Rb5AuO2Te (space group P4/mmm) | HSEsol | calculated band gap 2.36 eV